DFT results

Crystal; Space group; Case; Theory; Remark; Electrical resistivity at 300 K [μΩ·cm]; lab value
trigonal PdCuSn₂; P-3m1, no. 164; -; PBEsol; -; 8.5; -
rock-salt YSb; Fm-3m, no. 225; -; PBEsol; -; 18.2; -
tetragonal Hf₂TcIn; P4/mmm, no. 123; -; r2SCAN; -; 27.4; -
tetragonal ZrNi₂Ga₅; I4/mmm, no. 139; -; r2SCAN; -; 21.1; -
MoP; P-6m2; -0.8% uniaxial strain along [0001]; PBEsol; -; 10.0; -
alpha-Mg; -; (0001)-plane biaxial strain: +3%, cell clamped out of plane; r2SCAN; -; 4.7; unstrained Mg (hcp, P63/mmc): resistivity 4.5 μΩ cm (293 K)
hexagonal YCuSi; P-6m2, no. 187; -; PBEsol; -; 30.3; -
V; Im-3m; +1% biaxial strain in the (001) plane, other dimensions held; r2SCAN; doubtful; 32.4; unstrained V (bcc, Im-3m): resistivity 20 μΩ cm (300 K)